We ran PBEsol on MoSiTa [Cmcm] and found that its unit cell volume is 185.0 Å³ and its number of formula units Z is 4.
When NiPt [P4/nmm] is calculated with PET-OMat-S (machine-learned potential), the unit cell volume (Z = 2) is 53.15 Å³ and the volume per atom is 13.29 Å³.
When C2MnO6Sr [R-3] is calculated with r2SCAN+U, the unit cell volume (hexagonal axes) is 364.2 Å³, the number of atoms in the cell is 30 and the volume per atom is 12.14 Å³.
When Hg3Mg3Se4Te2 [P3m1] is calculated with PBEsol, the unit cell volume (12 atoms) is 353.6 Å³.